Calculated properties

La2Sc2Sn2O (I4/mmm) by DFT (r2SCAN) => average interband ε₂ between 800 and 2500 nm 18
ZrVIr (Amm2) by DFT (r2SCAN) => average interband ε₂ between 800 and 2500 nm 58
Sc6SiSe2S3 (C2/m) by DFT (r2SCAN) => average interband ε₂ between 800 and 2500 nm 15
ZrNbHgC (P-3m1) by DFT (r2SCAN) => average interband ε₂ between 800 and 2500 nm 29
TaPd5Au2 (I4/mmm) by DFT (r2SCAN) => average interband ε₂ between 800 and 2500 nm 34
Ba3GaGe3 (Imm2) by DFT (r2SCAN) => average interband ε₂ between 800 and 2500 nm 14
Hf3Au4Si2 (P-62m) by DFT (r2SCAN) => average interband ε₂ between 800 and 2500 nm 23
Sc2Nb3Si3 (Amm2) by DFT (r2SCAN) => average interband ε₂ between 800 and 2500 nm 35
BaGe2 (P-3m1) by DFT (r2SCAN) => average interband ε₂ between 800 and 2500 nm 14
Ta3W13 (Amm2) by DFT (r2SCAN) => average interband ε₂ between 800 and 2500 nm 29
Y2ScZrSb4 (P2/m) by r2SCAN+rVV10 => average interband ε₂ between 800 and 2500 nm 9.4
HfVB4 (Immm) by DFT (r2SCAN) => average interband ε₂ between 800 and 2500 nm 27
Hf2RhZn (P4/mmm) by DFT (r2SCAN) => average interband ε₂ between 800 and 2500 nm 32
DyGa (Cmcm) by DFT (r2SCAN) => average interband ε₂ between 800 and 2500 nm 23
Y5AlSi5 (Cmcm) by DFT (r2SCAN) => average interband ε₂ between 800 and 2500 nm 22
Y3Ga2Si2 (C2/m) by DFT (r2SCAN) => average interband ε₂ between 800 and 2500 nm 21